Compound, Symmetry, Functional, Result
GeSi4C5, No. 82, DFT-PBEsol, conventional cell volume 213.9 Å³; number of formula units Z 2
face-centered cubic Na, -, EAM (force field), volume of the conventional unit cell (4 atoms) 172.9 Å³
BaMgS2O7, No. 40, SevenNet-0+D3(BJ) (machine-learned potential), unit cell volume 553.9 Å³; number of formula units Z 4; volume per atom 12.59 Å³
corundum-type Ti2O3, -, PET-MAD-S 1.6 (machine-learned potential), cell volume (hexagonal axes) 309.7 Å³; number of atoms in the cell 30
Ba8As4SeS, No. 216, DFT-PBEsol, cell volume 2430 Å³; number of formula units Z 4
MoVW2Se8, No. 3, rev-vdW-DF2, cell volume V 253.3 Å³; number of atoms in the cell 12
Sr2NiCuP2, No. 187, DFT-r2SCAN, volume of the unit cell (Z = 1) 121.5 Å³
CsRb2NbSe3Te, No. 8, DFT-r2SCAN, unit cell volume 642.2 Å³; number of formula units Z 2
YGa2Al, No. 164, DFT-r2SCAN, unit cell volume 229.9 Å³; number of atoms in the cell 12
Sr3SiCl2, No. 71, DFT-PBEsol, volume of the conventional unit cell 358.1 Å³; number of atoms in the cell 12
SnTa2MoSe3S3, No. 156, DFT-r2SCAN, unit cell volume (Z = 1) 212.5 Å³
Re2Au7Al2Si2, I4/mmm, DFT-r2SCAN, unit-cell volume (26 atoms) 407.2 Å³; volume per atom 15.66 Å³